DFT results

[HSE12s] PtPd2Ni5Ge8 (#6): electronic density of states near the Fermi level (within about 0.4 eV) = 0.228 states/eV per atom
[r²SCAN+D3(BJ)-ATM] SrCuSi3 (#107), Ge replacing Si (5-fold site), substitution level 1/27: electronic density of states near the Fermi level (within about 0.4 eV) = 0.206 states/eV per atom
[DFT (PBEsol)] Y6Pd2LiAg3 (#107): electronic density of states near the Fermi level (within about 0.4 eV) = 0.779 states/eV per atom
[DFT (r2SCAN)] Nb2WVSe8 (#65): electronic density of states near the Fermi level (within about 0.4 eV) = 0.602 states/eV per atom, spin polarization near EF = 5.88 %
[HISS] ZrCu4Al (F-43m), Cd substituting for Al, 12.5% Cd: electronic density of states near the Fermi level (within about 0.4 eV) = 0.402 states/eV per atom
[LDA (VWN)] Y6FeIn2 (#189), Ga replacing In, substitution level 1/6: electronic density of states near the Fermi level (within about 0.4 eV) = 1.355 states/eV per atom, total magnetization of the cell = 0.028 μ_B, largest single-site spin moment (m_max) = 0.921 μ_B
[TM] WAs (#63), (001) plane strained biaxially by -1.5%: electronic density of states near the Fermi level (within about 0.4 eV) = 0.573 states/eV per atom
[DFT-LDA] ZrP12 (#225): electronic density of states near the Fermi level (within about 0.4 eV) = 0.852 states/eV per atom
[HISS+SOC] D019 WIr3, Zn replacing Ir, substitution level 1/18: electronic density of states near the Fermi level (within about 0.4 eV) = 0.413 states/eV per atom
[DFT (PBEsol)] Ba2LaRuS5O (#107) (remark: not the ground state): electronic density of states near the Fermi level (within about 0.4 eV) = 0.619 states/eV per atom, spin polarization near EF = 4.01 %, largest single-site spin moment (m_max) = 0.946 μ_B
[hybrid DFT (HSE06)] Co2Ni3Pt5Cu6 (#1), ordering with P1 symmetry, 47% of pairs unlike: electronic density of states near the Fermi level (within about 0.4 eV) = 0.334 states/eV per atom, spin polarization near EF = -15.53 %, largest single-site spin moment (m_max) = 2.399 μ_B
[DFT (PBEsol)] RbLi2CrO4 (#121), ferromagnetic: electronic density of states near the Fermi level (within about 0.4 eV) = 0.303 states/eV per atom, spin polarization near EF = 95.38 %, largest single-site spin moment (m_max) = 0.738 μ_B